- Li8NbO6 in P-1, at 300 K: r²SCAN frequency ω at which the normalized cumulative κ_L reaches 50% 85 cm-1, frequency ω at which the normalized cumulative κ_L reaches 90% 288 cm-1
- X1-Y2SiO5, temperature: 600 K: r²SCAN frequency ω at which the normalized cumulative κ_L reaches 50% 74 cm-1, frequency ω at which the normalized cumulative κ_L reaches 90% 390 cm-1
- Cl1 Cr1 O1 in Pmmn, orthorhombic, temperature: 300 K: r2SCAN+U+rVV10 frequency ω at which the normalized cumulative κ_L reaches 50% 86 cm-1, frequency ω at which the normalized cumulative κ_L reaches 90% 247 cm-1
- tetragonal PbTiO3 in P4mm, tetragonal, temperature: 600 K: r²SCAN frequency ω at which the normalized cumulative κ_L reaches 50% 58 cm-1, frequency ω at which the normalized cumulative κ_L reaches 90% 441 cm-1
- Sr2CuO2I2 in I4/mmm, at 600 K: r2SCAN+rVV10 frequency ω at which the normalized cumulative κ_L reaches 50% 46 cm-1, frequency ω at which the normalized cumulative κ_L reaches 90% 198 cm-1
- Nb1 O4 Sm1 in C2/c, monoclinic, temperature: 600 K: r²SCAN frequency ω at which the normalized cumulative κ_L reaches 50% 73 cm-1, frequency ω at which the normalized cumulative κ_L reaches 90% 390 cm-1
- Ag3 P11 in Cm, monoclinic, temperature: 600 K: r²SCAN frequency ω at which the normalized cumulative κ_L reaches 50% 29 cm-1, frequency ω at which the normalized cumulative κ_L reaches 90% 139 cm-1
- ordered Mg0.5Zn0.5Se0.5S0.5 in R3m, rhombohedral, temperature: 300 K: r²SCAN frequency ω at which the normalized cumulative κ_L reaches 50% 54 cm-1, frequency ω at which the normalized cumulative κ_L reaches 90% 136 cm-1